Calculated properties

Task: estimate the r2SCAN with HSE06 band edges result for Co on Ti's site in TiSiO4 (F-43m) (in the growth that favours it most).
Answer: formation energy with Fermi level at valence band top (charge +1) 2.23 eV, formation energy with Fermi level at valence band top (charge 0) 1.75 eV, formation energy with Fermi level at valence band top (charge -1) 4.76 eV and formation energy with Fermi level at valence band top (charge -2) 9.89 eV

Task: estimate the r2SCAN+rVV10 with HSE06 band edges result for hydrogen at an interstitial site in Al2CaTe4 (P4/nbm, tetragonal) (optimal growth conditions for forming the defect).
Answer: formation energy with Fermi level at valence band top (charge +1) 0.89 eV and formation energy with Fermi level at valence band top (charge -1) 3.29 eV

Q: What does r2SCAN with HSE06 band edges give for a titanium interstitial in Ti2PbO6 (C2/m, monoclinic) (in equilibrium with the host's decomposition products) (remark: further charges may be stable)?
A: The formation energy with Fermi level at valence band top (charge +4) is -4.84 eV and the formation energy with Fermi level at valence band top (charge 0) is 3.77 eV.

Q: What does r2SCAN with HSE06 band edges give for vanadium substituting for zinc in Zn5Se4S (R3m, rhombohedral) (Wyckoff site 3a, (x, y, z) = (0, 0, 0.2), atomic chemical potentials minimizing the defect formation energy)?
A: The formation energy with Fermi level at valence band top (charge +3) is 0.71 eV, the formation energy with Fermi level at valence band top (charge +2) is 0.24 eV, the formation energy with Fermi level at valence band top (charge +1) is 0.00 eV, the formation energy with Fermi level at valence band top (charge 0) is 1.46 eV and the formation energy with Fermi level at valence band top (charge -1) is 4.46 eV.

Q: What does r2SCAN+rVV10 with HSE06 band edges give for H vacancy in C20H14N2O8 (P-1) (site 2i at 0.38 0.3 0.01, in equilibrium with the phases into which the crystal would decompose) (remark: further charges may be stable)?
A: The formation energy with Fermi level at valence band top (charge 0) is 1.53 eV and the formation energy with Fermi level at valence band top (charge -1) is 3.02 eV.

Task: estimate the r2SCAN with HSE06 band edges result for hydrogen at an interstitial site in CuLaOS (P4/nmm, tetragonal) (optimal growth conditions for forming the defect).
Answer: formation energy with Fermi level at valence band top (charge +1) 0.61 eV, formation energy with Fermi level at valence band top (charge 0) 2.55 eV and formation energy with Fermi level at valence band top (charge -1) 3.63 eV

Task: estimate the r2SCAN with HSE06 band edges result for fluorine substituting for oxygen in K2OHBr (P21/m, monoclinic) (optimal growth conditions for forming the defect).
Answer: formation energy with Fermi level at valence band top (charge 0) 3.26 eV and formation energy with Fermi level at valence band top (charge -1) 6.73 eV

Task: estimate the r2SCAN with HSE06 band edges result for nitrogen substituting for oxygen in W3ZrFr2O12 (C2, monoclinic) (Wyckoff position 4c at (0.13, 0.69, 0.69), growth conditions giving the defect its lowest formation energy).
Answer: formation energy with Fermi level at valence band top (charge +3) -3.37 eV, formation energy with Fermi level at valence band top (charge +2) -1.77 eV, formation energy with Fermi level at valence band top (charge 0) 2.44 eV and formation energy with Fermi level at valence band top (charge -1) 4.25 eV

Q: What does r2SCAN with HSE06 band edges give for fluorine substituting for sulfur in Ir2S3 (Pbcn, orthorhombic) (Wyckoff position 4c at (0, 0.55, 0.25), growth conditions giving the defect its lowest formation energy) (remark: further charges may be stable)?
A: The formation energy with Fermi level at valence band top (charge +1) is 0.15 eV and the formation energy with Fermi level at valence band top (charge -1) is 3.02 eV.

Q: What does r2SCAN+rVV10 with HSE06 band edges give for a missing tellurium atom in In2Te5(I) (Cc, monoclinic) (Wyckoff site 4a, (x, y, z) = (0.49, 0.27, 0.74), atomic chemical potentials minimizing the defect formation energy) (remark: further charges may be stable)?
A: The formation energy with Fermi level at valence band top (charge 0) is 0.90 eV and the formation energy with Fermi level at valence band top (charge -1) is 1.86 eV.

Task: estimate the r2SCAN+rVV10 with HSE06 band edges result for a tin interstitial in 1T-SnSe2 (optimal growth conditions for forming the defect) (remark: further charges may be stable).
Answer: formation energy with Fermi level at valence band top (charge +4) -2.12 eV, formation energy with Fermi level at valence band top (charge +3) -1.59 eV, formation energy with Fermi level at valence band top (charge +2) -1.08 eV, formation energy with Fermi level at valence band top (charge +1) 0.14 eV and formation energy with Fermi level at valence band top (charge 0) 1.42 eV

Q: What does r2SCAN with HSE06 band edges give for an oxygen interstitial in Al4BaO7 (Pmn21, orthorhombic) (optimal growth conditions for forming the defect) (remark: further charges may be stable)?
A: The formation energy with Fermi level at valence band top (charge +1) is 1.58 eV, the formation energy with Fermi level at valence band top (charge 0) is 2.54 eV, the formation energy with Fermi level at valence band top (charge -1) is 5.06 eV and the formation energy with Fermi level at valence band top (charge -2) is 7.77 eV.